DFT results

When RbCO2N5 in Cc is calculated with DFT-r2SCAN, the formation enthalpy is -0.14 eV per atom.
When TlTa6Se8 in P-6 is calculated with DFT-r2SCAN, the formation enthalpy is -0.79 eV per atom.
We ran SCAN on ZnInAlTe4 in I-4 (remark: doubtful: it includes the strain energy of another functional's geometry) and found that its formation enthalpy is -0.47 eV per atom.
We ran r2SCAN+rVV10 on TiTe5 in Cmcm and found that its formation enthalpy is -0.41 eV per atom.
When YAgAuZn in F-43m is calculated with DFT-r2SCAN, the formation enthalpy is -0.45 eV per atom.
We ran DFT-r2SCAN on SrIn2P2 in P63/mmc and found that its formation enthalpy is -0.79 eV per atom.
When Zr3TaN in Pm-3m is calculated with DFT-r2SCAN, the formation enthalpy is -0.74 eV per atom.
We ran DFT-PBEsol on KAsO3 (potassium metaarsenate) in Immm and found that its formation enthalpy is -1.38 eV per atom.
When Gd(NO3)(OH)2 in P21 is calculated with rev-vdW-DF2, the formation enthalpy is -1.60 eV per atom.
When CaAl2As2 in R-3m is calculated with DFT-PBEsol, the formation enthalpy is -0.66 eV per atom.
We ran DFT-r2SCAN on SrY4Si3O13 in P63 and found that its formation enthalpy is -3.57 eV per atom.
When Cs2PtVS4 in Fddd is calculated with r2SCAN+rVV10, the formation enthalpy is -1.11 eV per atom.
We ran MS-B86bl on NbWPtCu in Pmm2 (remark: doubtful: it includes the strain energy of another functional's geometry) and found that its formation enthalpy is -0.14 eV per atom.
We ran DFT-PBEsol on Ta4NbV3Fe4 in P2/m and found that its formation enthalpy is -0.18 eV per atom.
We ran DFT-r2SCAN on MnRh3As4 in Pm and found that its formation enthalpy is -0.48 eV per atom.
We ran DFT-PBEsol on YAu5 in P-62m and found that its formation enthalpy is -0.43 eV per atom.
When Cd3Zn3SeTe5 in P2/m is calculated with PET-OMAD-S (machine-learned potential), the formation enthalpy is -0.23 eV per atom.
When BaMgInSn2 in I-4m2 is calculated with DFT-r2SCAN, the formation enthalpy is -0.50 eV per atom.
When YFeAl5 in P4/mmm is calculated with DFT-r2SCAN, the formation enthalpy is -0.35 eV per atom.
We ran DFT-r2SCAN on Ag6SnF12 in R-3 and found that its formation enthalpy is -1.64 eV per atom.
When InGaTe in P3m1 is calculated with r2SCAN+rVV10, the formation enthalpy is -0.18 eV per atom.
When C6H6ClN (chloroaniline) in Pnma is calculated with r2SCAN+rVV10, the formation enthalpy is -0.10 eV per atom.
When YPt4In in F-43m is calculated with DFT-r2SCAN, the formation enthalpy is -0.87 eV per atom.
When Sc4C3 in I-43d is calculated with DFT-r2SCAN, the formation enthalpy is -0.64 eV per atom.